First-principles data

DFT (PBEsol) predicts that FeCu₂Zn (P4/mmm) (remark: doubtful: a reported test of magnetic order or of stability may not show what is said of it; another spin order may be lower) has a magnetic moment per formula unit of 2.51 μB.
r2SCAN meta-GGA gives Gd₆O(CO₃)₆(OH)₄ (P3) (remark: the magnetic order is undecided) a magnetic moment of 0.00 μB per formula unit.
r²SCAN+rVV10 gives Y₂Sc₂ZrP₃ (C2/m) (remark: the magnetic order is undecided) a magnetic moment per formula unit of 0.00 μB.
mBEEF predicts that TiVMo2O6 (R3) (remark: doubtful; other calculations of this phase find no net moment) has a total magnetic moment of 4.36 μB per formula unit.
r2SCAN meta-GGA gives Ra₂AmIrO₆ (Fm3̄m) a total magnetic moment per formula unit of 4.0 μB.
SCAN predicts that MnRu4CuGa2 (P4/mmm) (remark: another spin order may be lower) has a total spin moment per formula unit of 0.99 μB.
BEEF-vdW gives FePt₄Ni₄ (I4/mmm) a magnetic moment of 7.07 μB/formula unit.
DFT (PBEsol) gives FeCo₅Zn₂ (I4/mmm) (remark: another spin order may be lower) a total magnetic moment of 9.30 μB/formula unit.
optB86b-vdW gives Ag₂Sr₃O₄Cl₂ (I4/mmm) a magnetic moment of 0.00 μB/formula unit.
r²SCAN+rVV10 gives ScSbTe₃ (Pnma) a total spin moment per formula unit of 0.00 μB.
r²SCAN+U predicts that SrLaCoFeO₆ (R3) has a total magnetic moment of 6.0 μB/formula unit.
PBE+D3(BJ) predicts that CrMn₂O₆ (Cmce) (remark: another spin order may be lower) has a total moment μ_tot of 8.00 μB per formula unit.
DFT (PBEsol) gives NiPt (R3̄m) a total spin moment per formula unit of 0.97 μB.
r²SCAN+rVV10 predicts that MnOF₂·2H₂O (C2/m) has a total magnetic moment per formula unit of 0.00 μB.
r2SCAN meta-GGA gives Mn₄Co₃Ni₂Al₆ (I4/mmm) a net moment per formula unit of 0.39 μB.
SCAN predicts that CoPtCuAl₅ (P4mm) (remark: another spin order may be lower) has a total magnetic moment of 0.83 μB per formula unit.
vdW-DF3-opt2 gives trigonal Ge₂Sb₂Te₅ a net magnetic moment of 0.00 μB/formula unit.
r²SCAN+rVV10 gives HfCr₂AlC₂ (P6₃/mmc) (remark: another spin order may be lower) a net moment of 3.94 μB/formula unit.
r²SCAN+D4 predicts that MnB4 (P21/c) (remark: in its own antiferromagnetic order) has a total magnetic moment of 0.00 μB per formula unit.
r2SCAN meta-GGA predicts that KGd(SO₄)₂ (P1̄) has a magnetic moment per formula unit of 7.00 μB.
r²SCAN+rVV10 predicts that AuPF₂ (I4̄2d) has a total spin moment of 0.00 μB per formula unit.
vdW-DF-cx+U predicts that EuMn2Bi2 (P-3m1) (remark: not the ground state) has a magnetic moment per formula unit of 15.64 μB.
r2SCAN meta-GGA predicts that RbSrBi (R-3m) has a net magnetic moment per f.u. of 0.00 μ_B.
r2SCAN meta-GGA gives CaCo11O16 (P-4m2) (remark: another spin order may be lower) a magnetic moment of 3.00 μB/formula unit.
r2SCAN meta-GGA gives Cu₂MnSnO₄ (Pmn2₁) (remark: another spin order may be lower) a total magnetic moment of 5.00 μB per formula unit.
r²SCAN+D4 predicts that S4I (P21/m) has a total magnetic moment per formula unit of 0.00 μB.
r2SCAN meta-GGA gives ZrSb (P6₃/mmc) a net moment of 0.00 μB/formula unit.
HSE06 hybrid DFT gives Cs₂TlCdGaTe₄ (P2₁2₁2₁) a magnetic moment per formula unit of 0.00 μB.
PBE+U predicts that Sr₃FeNb₂O₉ (P3̄m1) (remark: another spin order may be lower) has a magnetic moment of 4.00 μB/formula unit.
r2SCAN meta-GGA gives NiPt5Zn2 (Pbam) a total magnetic moment per formula unit of 0.00 μB.
r2SCAN meta-GGA predicts that MgTi₃Ir₄ (R3̄m) has a net magnetic moment of 1.73 μB per formula unit.
r2SCAN meta-GGA gives La₃HfBi₅ (P6₃/mcm) a magnetic moment of 0.00 μB/formula unit.